Computed values

With r²SCAN, we obtain for LiSr2(CN2)I3 (Fd-3m) an isochoric heat capacity CV at T = 50 K of 86.4 J/(mol K), an isochoric heat capacity CV at T = 100 K of 138.6 J/(mol K), an isochoric heat capacity CV at T = 200 K of 176.4 J/(mol K), an isochoric heat capacity CV at T = 298 K of 190.8 J/(mol K), an isochoric heat capacity CV at T = 600 K of 207.9 J/(mol K) and an isochoric heat capacity CV at T = 1000 K of 216.0 J/(mol K).

With r2SCAN+rVV10, we obtain for C4H14F2N2O10P2U2 (P-1) an isochoric heat capacity CV at T = 50 K of 90 J/(mol K), an isochoric heat capacity CV at T = 100 K of 198 J/(mol K), an isochoric heat capacity CV at T = 200 K of 324 J/(mol K), an isochoric heat capacity CV at T = 298 K of 414 J/(mol K), an isochoric heat capacity CV at T = 600 K of 605 J/(mol K) and an isochoric heat capacity CV at T = 1000 K of 727 J/(mol K).

Calculations on Cs3VO(CO3)(O2)2 (Cm) with r²SCAN yield an isochoric heat capacity CV at T = 50 K of 92 J/(mol K), an isochoric heat capacity CV at T = 100 K of 147 J/(mol K), an isochoric heat capacity CV at T = 200 K of 205 J/(mol K), an isochoric heat capacity CV at T = 298 K of 239 J/(mol K), an isochoric heat capacity CV at T = 600 K of 289 J/(mol K) and an isochoric heat capacity CV at T = 1000 K of 309 J/(mol K).

With r2SCAN+U, we obtain for BaNi(PO4)2 (P-3) an isochoric heat capacity CV at T = 50 K of 30 J/(mol K), an isochoric heat capacity CV at T = 100 K of 78 J/(mol K), an isochoric heat capacity CV at T = 200 K of 151 J/(mol K), an isochoric heat capacity CV at T = 298 K of 197 J/(mol K), an isochoric heat capacity CV at T = 600 K of 260 J/(mol K) and an isochoric heat capacity CV at T = 1000 K of 283 J/(mol K).

Calculations on Gd2Zr2O7 pyrochlore with r²SCAN yield an isochoric heat capacity CV at T = 50 K of 46 J/(mol K), an isochoric heat capacity CV at T = 100 K of 103 J/(mol K), an isochoric heat capacity CV at T = 200 K of 180 J/(mol K), an isochoric heat capacity CV at T = 298 K of 220 J/(mol K), an isochoric heat capacity CV at T = 600 K of 257 J/(mol K) and an isochoric heat capacity CV at T = 1000 K of 268 J/(mol K).

With r2SCAN+rVV10, we obtain for InSbSe3 (Pnma) an isochoric heat capacity CV at T = 50 K of 54.5 J/(mol K), an isochoric heat capacity CV at T = 100 K of 94.5 J/(mol K), an isochoric heat capacity CV at T = 200 K of 115.5 J/(mol K), an isochoric heat capacity CV at T = 298 K of 120.5 J/(mol K), an isochoric heat capacity CV at T = 600 K of 123.5 J/(mol K) and an isochoric heat capacity CV at T = 1000 K of 124.5 J/(mol K).

With r2SCAN+rVV10, we obtain for Hg2ZnSe3 (Cc) an isochoric heat capacity CV at T = 50 K of 70.2 J/(mol K), an isochoric heat capacity CV at T = 100 K of 113.4 J/(mol K), an isochoric heat capacity CV at T = 200 K of 138.6 J/(mol K), an isochoric heat capacity CV at T = 298 K of 144.6 J/(mol K), an isochoric heat capacity CV at T = 600 K of 148.2 J/(mol K) and an isochoric heat capacity CV at T = 1000 K of 149.4 J/(mol K).

With r2SCAN+rVV10, we obtain for ThTe3 (P2_1/m) an isochoric heat capacity CV at T = 50 K of 56.0 J/(mol K), an isochoric heat capacity CV at T = 100 K of 83.2 J/(mol K), an isochoric heat capacity CV at T = 200 K of 95.2 J/(mol K), an isochoric heat capacity CV at T = 298 K of 97.6 J/(mol K), an isochoric heat capacity CV at T = 600 K of 99.2 J/(mol K) and an isochoric heat capacity CV at T = 1000 K of 99.6 J/(mol K).